DFT results

Q: What does DFT (PBEsol) give for AlNaSe2 in C2/c?
A: The cell volume V is 384.7 Å³ and the number of formula units Z is 4.

Q: What does HSE06 hybrid DFT give for LiLuO8W2 in C2/c?
A: The conventional cell volume is 579.4 Å³ and the number of atoms in the cell is 48.

Task: estimate the EAM (force field) result for MoNi3 in P63/mmc.
Answer: cell volume (8 atoms) 95.21 Å³

Q: What does MACE-MPA-0 (machine-learned potential) give for CaPt2Ge2 in I4/mmm?
A: The unit cell volume (10 atoms) is 192.5 Å³.

Q: What does DFT (PBEsol) give for ClMn2P in Cm?
A: The volume of the unit cell (Z = 2) is 115.1 Å³.

Q: What does PET-OMAD-S (machine-learned potential) give for HfMoNa2O6 in R3?
A: The unit cell volume (hexagonal axes) is 358.6 Å³ and the number of atoms in the cell is 30.

Q: What does BEEF-vdW give for rock-salt NaBr in Fm-3m?
A: The unit cell volume (Z = 4) is 220.8 Å³.

Task: estimate the MACE-MPA-0 (machine-learned potential) result for hexagonal diamond Sn.
Answer: unit cell volume (4 atoms) 142.3 Å³

Task: estimate the MACE-MPA-0+D3(BJ) (machine-learned potential) result for Cd2O4S in P2/c (remark: doubtful).
Answer: conventional cell volume 236.4 Å³ and number of atoms in the cell 14

Q: What does DFT (PBEsol) give for AgH6InRu in P312?
A: The cell volume V is 88.33 Å³ and the number of atoms in the cell is 9.

Task: estimate the vdW-DF3-opt1 result for Fe2GeSn in P4/mmm.
Answer: unit cell volume 52.40 Å³ and number of formula units Z 1

Q: What does r2SCAN+U give for TlSbF6 in R-3m?
A: The volume of the unit cell (hexagonal axes, Z = 3) is 401.8 Å³.

Task: estimate the r2SCAN+SOC result for Li2TiN2 in P-3m1.
Answer: unit cell volume 43.72 Å³, number of atoms in the cell 5 and volume per atom 8.743 Å³

Task: estimate the PET-OMat-S (machine-learned potential) result for CoCuNi in P3m1.
Answer: unit cell volume 33.40 Å³ and number of formula units Z 1

Q: What does PET-OMat-S (machine-learned potential) give for Ge6ScSi6Y3 in Cm?
A: The unit cell volume is 623.1 Å³ and the number of formula units Z is 2.

Q: What does r2SCAN meta-GGA give for Pd4Pt4W in I4/mmm?
A: The unit cell volume (18 atoms) is 271.6 Å³ and the volume per atom is 15.09 Å³.

Task: estimate the DFT (PBEsol) result for IrPbV in F-43m.
Answer: cell volume V (12 atoms) 229.7 Å³

Q: What does r2SCAN+rVV10 give for Bi2Se6Te in P-1?
A: The volume of the unit cell (54 atoms) is 1589 Å³.

Q: What does r2SCAN meta-GGA give for Ge4Pd4Tm3 in Immm?
A: The cell volume (Z = 2) is 398.6 Å³ and the volume per atom is 18.12 Å³.

Q: What does HSE06 hybrid DFT give for Al5Ga3O12 in P1?
A: The volume of the conventional unit cell is 194.4 Å³, the number of formula units Z is 1 and the volume per atom is 9.720 Å³.

Q: What does r2SCAN meta-GGA give for Ni5Pt7 in C2/m?
A: The conventional cell volume is 327.1 Å³, the number of atoms in the cell is 24 and the volume per atom is 13.63 Å³.

Q: What does SevenNet-0 (machine-learned potential) give for MgSe6Zn5 in P-62m (remark: doubtful: it relaxed to a cell whose proportions differ from the given one's by over 8%)?
A: The unit-cell volume is 277.5 Å³ and the number of formula units Z is 1.

Task: estimate the r2SCAN meta-GGA result for FO7Ta3 in Cmm2.
Answer: volume of the conventional unit cell (Z = 2) 265.3 Å³

Q: What does DFT (PBEsol) give for CdMgO3Zn in Cmc21?
A: The unit cell volume is 314.1 Å³, the number of atoms in the cell is 24 and the volume per atom is 13.09 Å³.

Task: estimate the r2SCAN meta-GGA result for Ti8NbSi15O47N in P1.
Answer: unit cell volume 851.8 Å³ and number of formula units Z 1

Task: estimate the r2SCAN+rVV10 result for F6Ni2Sr in P-31m.
Answer: conventional cell volume (9 atoms) 122.7 Å³

Task: estimate the PET-MAD-S 1.6 (machine-learned potential) result for In2NP in P3m1.
Answer: volume of the unit cell 81.10 Å³, number of formula units Z 1 and volume per atom 20.28 Å³

Q: What does r2SCAN meta-GGA give for As4CaSr2Tl2 in C2/m?
A: The unit cell volume (18 atoms) is 501.3 Å³ and the volume per atom is 27.85 Å³.

Task: estimate the DFT (PBEsol) result for Sr2Pt3AuSn4 in P-4m2.
Answer: unit cell volume 231.1 Å³, number of formula units Z 1 and volume per atom 23.11 Å³

Q: What does r2SCAN meta-GGA give for AlO6V3 in R-3?
A: The unit-cell volume (hexagonal axes) is 592.2 Å³, the number of formula units Z is 6 and the volume per atom is 9.870 Å³.

Task: estimate the PET-OMAD-S (machine-learned potential) result for Ba2Ga3Sr in P-1.
Answer: cell volume V (Z = 2) 437.3 Å³ and volume per atom 36.44 Å³

Task: estimate the SCAN result for Li2YLuS4 in I-4m2.
Answer: cell volume (16 atoms) 317.2 Å³